Simulation summary

At the OFR2 level, Ga_{Zn} in Sc₃ZnAl₂ (P4/mmm) (1 out of 4) (remark: doubtful: it includes the strain energy of another functional's geometry) shows a substitution energy of -0.44 eV.